First-principles data

self-consistent phonons (a learned potential corrected by PBEsol, on DFT's structure as the potential relaxed it when warm) run on LiLaTe2 [R-3m, rhombohedral], temperature: 300 finished: S_vib(300 K) from SCPH with a PBEsol-corrected MLIP = 172.8 J/(mol K), temperature above which SCPH gives no imaginary phonon modes (PBEsol-corrected potential) = 0.0 K